Rb₂CoO₃ (Cmcm) was studied in r²SCAN, where its volume of the conventional unit cell equals 476.2 Å³, its number of atoms in the cell equals 24 and its volume per atom equals 19.84 Å³.

Sc₂Zr₂Cu (I4/mmm) was studied in r²SCAN, where its unit cell volume (10 atoms) equals 210.0 Å³.

AuZn (R3̄m) was studied in vdW-DF-cx, where its unit cell volume (hexagonal axes) equals 93.19 Å³ and its number of atoms in the cell equals 6.

Within r²SCAN+rVV10, TlSeS (C2/c) is found to have a unit cell volume of 664.3 Å³, a number of atoms in the cell of 24 and a volume per atom of 27.68 Å³.

Within optPBE-vdW, CeBiO₂Te (P2₁/m) is found to have a volume of the unit cell (10 atoms) of 233.5 Å³.

Within PBEsol, ordered Cs₂HgTe₁.₅S₀.₅ (Pm) is found to have a volume of the unit cell of 440.2 Å³ and a number of atoms in the cell of 10.

ScIn3BN5 (R3m) was studied in PET-MAD-S 1.6 (machine-learned potential), where its unit cell volume (hexagonal axes, Z = 3) equals 408.8 Å³.

KMnCl₃ (P4/mbm) was studied in r²SCAN+U, where its cell volume equals 250.5 Å³, its number of formula units Z equals 2 and its volume per atom equals 25.05 Å³.

Within r²SCAN, YScIn₂Al₂N₆ (Pm) is found to have a cell volume of 136.0 Å³ and a number of formula units Z of 1.

Within BEEF-vdW, HfNbGe₂ (R3̄m) is found to have a conventional cell volume (hexagonal axes, Z = 3) of 229.4 Å³ and a volume per atom of 19.12 Å³.

Ti₂Sn₃O₁₀ (P2₁) was studied in HSE06, where its unit-cell volume (Z = 2) equals 341.1 Å³.

Within r²SCAN+rVV10, Ni₂P (P6̄2m) is found to have a unit cell volume (Z = 3) of 97.20 Å³.